Task: estimate the r2SCAN result for ullmannite-type IrSbSe [P213] (remark: signs depend on the cell's orientation).
Answer: electronic part of the linear electro-optic coefficient r41 0.04 pm/V